Computed values

crystal & symmetry & functional & hole mobility μ$_h$ (full matrix elements) [cm2/V·s] \\
\hline
InS & P6$_3$/mmc, #194 & full matrix elements in PBEsol, on HSE06's bands & 77 \\